Q: What does PBEsol+DMFT give for tetragonal intermetallic NiCuSn₄ [P4/mmm]?
A: The electronic heat capacity coefficient γ is 4.722 mJ/(mol K²).